Compound & Space group & Theory & Unit cell volume [Å³] & Number of atoms in the cell \\
\hline
C$_{11}$H$_{14}$O$_{2}$S & P2$_{1}$ & r²SCAN+rVV10 & 486.6 & 56 \\